With DFT-r2SCAN, we obtain for Ba2InNbO6 [Fm-3m, cubic] a vibrational entropy (50 K) of 21 J/(mol K), a vibrational entropy (100 K) of 73 J/(mol K), a vibrational entropy (200 K) of 171 J/(mol K), a vibrational entropy (298 K) of 248 J/(mol K), a vibrational entropy (600 K) of 404 J/(mol K) and a vibrational entropy (1000 K) of 527 J/(mol K).
Calculations on CaZn2F6 [P-31m] with DFT-r2SCAN yield an isochoric heat capacity (50 K) of 36.0 J/(mol K), an isochoric heat capacity (100 K) of 97.2 J/(mol K), an isochoric heat capacity (200 K) of 168.3 J/(mol K), an isochoric heat capacity (298 K) of 195.3 J/(mol K), an isochoric heat capacity (600 K) of 216.9 J/(mol K) and an isochoric heat capacity (1000 K) of 221.4 J/(mol K).